With r2SCAN, we obtain for tetragonal Bi4NiCoO8 [P4/n] a volume of the unit cell of 416.6 Å³ and a number of atoms in the cell of 28.